Q: What does r²SCAN give for Gd$_{6}$C$_{3}$Cl$_{5}$ (C2/m, monoclinic)?
A: The modulus of rigidity (G) is 33.4 GPa, the Young's modulus is 82.4 GPa, the Poisson's ratio ν is 0.23, the volumetric mass density is 6.20 g/cm3, the hydrostatic bulk modulus is 47.6 GPa and the elastic anisotropy index Aᵁ is 1.5.

Task: estimate the r²SCAN result for Nb$_{15}$Al$_{3}$Sn$_{2}$ (R$\bar{3}$, rhombohedral).
Answer: modulus of rigidity (G) 30 GPa and Young's modulus 85 GPa

Task: estimate the r²SCAN+rVV10 result for C$_{9}$H$_{24}$Cl$_{2}$N$_{2}$O (P$\bar{1}$, triclinic).
Answer: modulus of rigidity (G) 4.5 GPa, Young's modulus 12.0 GPa, Poisson's ratio ν 0.35, volumetric mass density 1.23 g/cm3, hydrostatic bulk modulus 12.8 GPa and elastic anisotropy index Aᵁ 3.5

Task: estimate the r²SCAN+rVV10 result for Ba$_{6}$Pt$_{2}$P (C2/m, monoclinic).
Answer: modulus of rigidity (G) 6.2 GPa, Young's modulus 16.3 GPa, Poisson's ratio ν 0.32, volumetric mass density 4.96 g/cm3, hydrostatic bulk modulus 14.3 GPa and elastic anisotropy index Aᵁ 2.8

Task: estimate the r²SCAN result for Pd$_{6}$InBi (P4/mmm, tetragonal).
Answer: modulus of rigidity (G) 53.9 GPa, Young's modulus 145 GPa, Poisson's ratio ν 0.34, volumetric mass density 12.1 g/cm3, hydrostatic bulk modulus 153 GPa and elastic anisotropy index Aᵁ 0.22

Task: estimate the r²SCAN+rVV10 result for C$_{10}$H$_{8}$Cl$_{2}$HgN$_{2}$S$_{2}$ (C2/c, monoclinic).
Answer: modulus of rigidity (G) 4.1 GPa, Young's modulus 11.1 GPa, Poisson's ratio ν 0.34, volumetric mass density 2.40 g/cm3, hydrostatic bulk modulus 11.1 GPa and elastic anisotropy index Aᵁ 7.0

Q: What does r²SCAN+rVV10 give for In$_{3}$SnO$_{6}$ (Ia$\bar{3}$, cubic)?
A: The modulus of rigidity (G) is 57 GPa and the Young's modulus is 154 GPa.

Q: What does r²SCAN give for LaNi$_{2}$B$_{2}$C (I4/mmm, tetragonal)?
A: The modulus of rigidity (G) is 69.6 GPa, the Young's modulus is 184 GPa, the Poisson's ratio ν is 0.32, the volumetric mass density is 6.90 g/cm3, the hydrostatic bulk modulus is 174 GPa and the elastic anisotropy index Aᵁ is 0.25.

Task: estimate the r²SCAN+U result for Li$_{2}$NiW$_{2}$O$_{8}$ (P$\bar{1}$, triclinic).
Answer: modulus of rigidity (G) 67.6 GPa, Young's modulus 172 GPa, Poisson's ratio ν 0.27, volumetric mass density 7.04 g/cm3, hydrostatic bulk modulus 124 GPa and elastic anisotropy index Aᵁ 0.24

Task: estimate the r²SCAN result for TiNb$_{5}$ (C2/m, monoclinic).
Answer: modulus of rigidity (G) 26.6 GPa, Young's modulus 75.7 GPa, Poisson's ratio ν 0.42, volumetric mass density 7.94 g/cm3, hydrostatic bulk modulus 163 GPa and elastic anisotropy index Aᵁ 2.5

Task: estimate the r²SCAN result for Sr5Zn (P4/mmm).
Answer: modulus of rigidity (G) 9.1 GPa, Young's modulus 22.7 GPa, Poisson's ratio ν 0.25, volumetric mass density 2.99 g/cm3, hydrostatic bulk modulus 15.1 GPa and elastic anisotropy index Aᵁ 0.79

Q: What does r²SCAN+rVV10 give for Ta$_{2}$TeSe$_{2}$ (P2$_{1}$/m, monoclinic)?
A: The modulus of rigidity (G) is 48 GPa and the Young's modulus is 120 GPa.

Task: estimate the r²SCAN+rVV10 result for Ba$_{19}$Se$_{21}$ (P$\bar{1}$, triclinic).
Answer: modulus of rigidity (G) 17 GPa and Young's modulus 44 GPa

Task: estimate the r²SCAN result for Mn2Co3Si (P-3m1).
Answer: modulus of rigidity (G) 129 GPa and Young's modulus 326 GPa

Task: estimate the r²SCAN result for K2MgGa3F12 (Pn-3m).
Answer: modulus of rigidity (G) 47 GPa and Young's modulus 121 GPa

Task: estimate the r²SCAN result for Y$_{4}$In$_{3}$Ga (Pmm2, orthorhombic).
Answer: modulus of rigidity (G) 37.0 GPa, Young's modulus 93.0 GPa, Poisson's ratio ν 0.26, volumetric mass density 5.87 g/cm3, hydrostatic bulk modulus 63.5 GPa and elastic anisotropy index Aᵁ 0.80

Q: What does r²SCAN give for HfZr$_{2}$N (C222$_{1}$, orthorhombic)?
A: The modulus of rigidity (G) is 72 GPa and the Young's modulus is 186 GPa.

Q: What does r²SCAN give for Ti$_{4}$MnFe$_{3}$ (P4/mmm, tetragonal)?
A: The modulus of rigidity (G) is 101 GPa, the Young's modulus is 253 GPa, the Poisson's ratio ν is 0.25, the volumetric mass density is 6.69 g/cm3, the hydrostatic bulk modulus is 167 GPa and the elastic anisotropy index Aᵁ is 0.33.

Task: estimate the r²SCAN+rVV10 result for K2Li10Ca7B48F12 (P4/mmm) (no spin).
Answer: modulus of rigidity (G) 60 GPa and Young's modulus 151 GPa

Task: estimate the r²SCAN result for Ta2W3 (P4/mmm).
Answer: modulus of rigidity (G) 99.6 GPa, Young's modulus 266 GPa, Poisson's ratio ν 0.34, volumetric mass density 18.3 g/cm3, hydrostatic bulk modulus 271 GPa and elastic anisotropy index Aᵁ 0.10
Experiment gives Ta0.4W0.6 (alloy, Im-3m) a Young's modulus of 290 GPa (polycrystal, powder metallurgy, read from smoothed curve).

Task: estimate the r²SCAN+rVV10 result for BaCu (P6$_{3}$/mmc, hexagonal).
Answer: modulus of rigidity (G) 7.4 GPa, Young's modulus 19.6 GPa, Poisson's ratio ν 0.33, volumetric mass density 4.79 g/cm3, hydrostatic bulk modulus 18.0 GPa and elastic anisotropy index Aᵁ 2.9

Q: What does r²SCAN+rVV10 give for C14H8Li2O4 (P21/c)?
A: The modulus of rigidity (G) is 11.4 GPa, the Young's modulus is 30.7 GPa, the Poisson's ratio ν is 0.35, the volumetric mass density is 1.62 g/cm3, the hydrostatic bulk modulus is 18.0 GPa and the elastic anisotropy index Aᵁ is 12.

Q: What does r²SCAN give for CrRh$_{6}$Zn$_{5}$ (Cmmm, orthorhombic)?
A: The modulus of rigidity (G) is 84.2 GPa, the Young's modulus is 221 GPa, the Poisson's ratio ν is 0.31, the volumetric mass density is 10.4 g/cm3, the hydrostatic bulk modulus is 198 GPa and the elastic anisotropy index Aᵁ is 0.78.

Q: What does r²SCAN+D4 give for α-GeSe (Pnma)?
A: The modulus of rigidity (G) is 20 GPa and the Young's modulus is 47 GPa.